Simulation summary

Task: estimate the vdW-DF2 result for trigonal CoNiAs<sub>2</sub> (P-3m1, #164).
Answer: cell volume 63.05 Å³ and number of formula units Z 1